Crystal, Symmetry, Case, Method, Remark, Result
orthorhombic RbNpO2(CO3), "Pmn21, #31", -, DFT (r2SCAN), -, energy above hull 0.0 meV/atom; cohesive energy 5.87 eV/atom; density 4.84 g/cm³; formation energy with spin-orbit coupling -2.502 eV/atom
rhombohedral InCr(BO3)2, "R-3, #148", 600 K, r²SCAN+U, -, lattice thermal conductivity 9.6 W/(m K); isotopically pure lattice thermal conductivity 9.7 W/(m K); lattice thermal conductivity in 100 nm grains 6.3 W/(m K); lattice thermal diffusivity 2.6 mm²/s; isochoric heat capacity 3.64 MJ/(m³ K); heat capacity weighted anharmonic linewidth percent of frequency 1.6
trigonal Ta6CN2, "P-31m, #162", -, DFT (r2SCAN), -, resistivity times mean free path along worst axis 20.6 ×10⁻¹⁶ Ω m²
tetragonal SrNi2B2N, "I4/mmm, #139", -, DFT (r2SCAN), -, nearest neighbours (B–N) 1.43 Å; nearest neighbours (Ni–B) 2.14 Å; nearest neighbours (Sr–N) 2.56 Å
amorphous SiO1.455N0.364, -, -, r²SCAN+rVV10, a learned potential made the glass; this method failed its lab check; its conductivities tend to be low, Allen-Feldman thermal conductivity (100 K) 0.438 W/(m K); Allen-Feldman thermal conductivity (150 K) 0.642 W/(m K); Allen-Feldman thermal conductivity (200 K) 0.791 W/(m K); Allen-Feldman thermal conductivity (250 K) 0.902 W/(m K); Allen-Feldman thermal conductivity (400 K) 1.10 W/(m K); Allen-Feldman thermal conductivity (500 K) 1.18 W/(m K)
triclinic Li2NpMo2O10, "P-1, #2", -, DFT (r2SCAN), -, energy above hull 0.0 meV/atom; cohesive energy 5.59 eV/atom; density 4.44 g/cm³; formation energy with spin-orbit coupling -2.457 eV/atom
MnCuCo4Sn2, P4/mmm, 2 + 2 superlattice, HSE03, doubtful: it relaxed to a cell whose proportions differ from the given one's by over 8%, calculated band gap 0.00 eV
"film of AgGaTe2 (101) on ZnSnSb2 (101), fit 2", -, -, r²SCAN+rVV10 with dielectric-dependent hybrid r²SCAN band edges, this method missed its lab check, valence offset (film less substrate) -0.54 eV; conduction offset (film less substrate) 0.29 eV
C7H6N4Zn, C2/c, self-trapped electron, r²SCAN+rVV10, -, trapping energy 0.14 eV; level below conduction band 0.56 eV; distortion energy 0.42 eV
tetragonal SrPdBi, "I41md, #109", -, r²SCAN+rVV10, -, states at the Fermi level 0.37 per eV per atom
orthorhombic Ca3CdO4, "Pmmm, #47", -, r²SCAN+D3(BJ)-ATM, -, volume 13.4 Å³/atom
rhombohedral ordered Mg0.25Cd0.75S0.5Se0.5, "R3m, #160", -, MACE-MPA-0 (machine-learned potential), -, lowest optical phonon at the zone centre (negative if imaginary) 26.31 cm⁻¹